Calculated properties

orthorhombic ZrAs2Se5 (space group Pnma, no. 62) by r2SCAN+rVV10 => cell volume V 769.6 Å³, number of atoms in the cell 32
rhombohedral Zn2Hg2SSe3 (space group R3m, no. 160) by HSE06 => cell volume V (hexagonal axes) 608.4 Å³, number of formula units Z 3, volume per atom 25.35 Å³
monoclinic Zn2PaI8 (space group C2/m, no. 12) by r2SCAN+rVV10 => cell volume V (Z = 2) 1062 Å³
tetragonal La2RhPdB2N2 (space group P-4m2, no. 115) by r2SCAN+D3(BJ)-ATM => cell volume V 112.8 Å³, number of formula units Z 1